First-principles data

DFT (r2SCAN) run on CuVO3 (#161) finished: unit cell volume (hexagonal axes, 30 atoms) = 297.0 Å³